When HfZrNi (Fddd) is calculated with r2SCAN meta-GGA, the unscreened plasma energy of free electrons is 2.61 eV, the least unscreened plasma energy over polarisations is 2.51 eV, the lowest plasmon is 16.51 eV, the plasmonic quality −ε1/ε2 at 633 nm is 0.26, the sunlight absorbed by an opaque piece is 35 % and the daylight through a 10 nm film is 20 %. When SbTe₂ (Cmce, orthorhombic) is calculated with r²SCAN+rVV10, the unscreened plasma energy of free electrons is 5.10 eV, the least unscreened plasma energy over polarisations is 2.72 eV, the lowest plasmon is 16.72 eV, the plasmonic quality −ε1/ε2 at 633 nm is 0.29, the sunlight absorbed by an opaque piece is 40 % and the daylight through a 10 nm film is 19 %. When Y₂Pt₂Ge (yttrium platinum germanide) (C2/c, monoclinic) is calculated with r2SCAN meta-GGA, the unscreened plasma energy of free electrons is 2.74 eV, the least unscreened plasma energy over polarisations is 2.12 eV, the lowest plasmon is 13.24 eV, the sunlight absorbed by an opaque piece is 45 %, the daylight through a 10 nm film is 28 % and the width of hyperbolic range is 0.00 eV. When Ta₂NiSi (tantalum nickel silicide) (Amm2, orthorhombic) is calculated with r2SCAN meta-GGA, the unscreened plasma energy of free electrons is 3.88 eV, the least unscreened plasma energy over polarisations is 3.36 eV, the lowest plasmon is 19.87 eV, the sunlight absorbed by an opaque piece is 45 %, the daylight through a 10 nm film is 25 % and the width of hyperbolic range is 0.00 eV.